Computed values

Calculations on Al2 Si1 Te1 (I-42d) (evaluated at temperature T = 600 K) with r2SCAN+rVV10 yield a cubic force at classical thermal amplitudes (% of harmonic) of 25, a four-phonon percentage of the total scattering rate of heat-carrying phonons of 16 and a percentage contribution of tunneling to thermal conductivity of 2. With r2SCAN+U, we obtain for Fe1 Ni2 O6 Ta1 (R3) (evaluated at temperature T = 300 K) a cubic force at classical thermal amplitudes (% of harmonic) of 16, a four-phonon percentage of the total scattering rate of heat-carrying phonons of 4 and a percentage contribution of tunneling to thermal conductivity of 4. Calculations on Al2 C1 O1 (P-4m2) (evaluated at temperature T = 600 K) with r²SCAN yield a cubic force at classical thermal amplitudes (% of harmonic) of 19, a four-phonon percentage of the total scattering rate of heat-carrying phonons of 11 and a percentage contribution of tunneling to thermal conductivity of 2. With r2SCAN+U, we obtain for Ba3 Mn1 O9 Sb2 (P-3m1) (evaluated at temperature T = 300 K) a cubic force at classical thermal amplitudes (% of harmonic) of 16, a four-phonon percentage of the total scattering rate of heat-carrying phonons of 8 and a percentage contribution of tunneling to thermal conductivity of 9. With r²SCAN, we obtain for Ba3 K1 Nb1 O6 (R-3c) (evaluated at temperature T = 300 K) a cubic force at classical thermal amplitudes (% of harmonic) of 17, a four-phonon percentage of the total scattering rate of heat-carrying phonons of 7 and a percentage contribution of tunneling to thermal conductivity of 12. With r2SCAN+rVV10, we obtain for Ca4 S1 Se1 Te2 (P2/m) (evaluated at temperature T = 300 K) a cubic force at classical thermal amplitudes (% of harmonic) of 18, a four-phonon percentage of the total scattering rate of heat-carrying phonons of 7 and a percentage contribution of tunneling to thermal conductivity of 2. With r²SCAN, we obtain for RuOF3 (P212121) (at 300 K) a cubic force at classical thermal amplitudes (% of harmonic) of 15, a four-phonon percentage of the total scattering rate of heat-carrying phonons of 11 and a percentage contribution of tunneling to thermal conductivity of 5. Calculations on Mn1 S5 Sr2 Zr1 (Cmc21) (evaluated at temperature T = 600 K) with r²SCAN yield a cubic force at classical thermal amplitudes (% of harmonic) of 27, a four-phonon percentage of the total scattering rate of heat-carrying phonons of 20 and a percentage contribution of tunneling to thermal conductivity of 35. With r²SCAN, we obtain for In3 S6 Sc1 (P21/m) (evaluated at temperature T = 300 K) a cubic force at classical thermal amplitudes (% of harmonic) of 19, a four-phonon percentage of the total scattering rate of heat-carrying phonons of 9 and a percentage contribution of tunneling to thermal conductivity of 27. With r²SCAN, we obtain for As1 F1 O4 Zr1 (C2/m) (evaluated at temperature T = 600 K) a cubic force at classical thermal amplitudes (% of harmonic) of 19, a four-phonon percentage of the total scattering rate of heat-carrying phonons of 23 and a percentage contribution of tunneling to thermal conductivity of 27. Calculations on O7 Se2 Tb2 (P42/ncm) (evaluated at temperature T = 600 K) with r²SCAN yield a cubic force at classical thermal amplitudes (% of harmonic) of 20, a four-phonon percentage of the total scattering rate of heat-carrying phonons of 10 and a percentage contribution of tunneling to thermal conductivity of 29. With r²SCAN, we obtain for K2Sb4O11 (C2/m) (at 300 K) a cubic force at classical thermal amplitudes (% of harmonic) of 14, a four-phonon percentage of the total scattering rate of heat-carrying phonons of 19 and a percentage contribution of tunneling to thermal conductivity of 41.